DFT results

Be2Zn2STe3 (space group Pmm2)
functional: DFT-HSE06
theoretical band gap: 2.38 eV

Ti₂Zn (space group Cmcm, no. 63)
functional: DFT-r2SCAN
colour CIELAB (L*): 80
colour CIELAB (a*): -1
colour CIELAB (b*): -2
colour CIELAB (C*): 2

CaV₂O₆ (space group P-31m, no. 162)
functional: DFT-r2SCAN
nearest neighbours (V–O): 1.86 Å
nearest neighbours (Ca–O): 2.37 Å

Fm-3m Pt(111) on top of Fd-3m Si(111), coincidence cell 2
functional: r2SCAN+rVV10 with HSE06 band edges
remark: this method failed a lab check: a barrier's change between two metals on one substrate
electron barrier: 0.731 eV
hole barrier: 0.384 eV
experimental value: Pt on Si: Schottky barrier for electrons = 0.9 eV (n-type, highest recorded for a metal on Si), Schottky barrier for holes = 0.25 eV (300 K, p-type)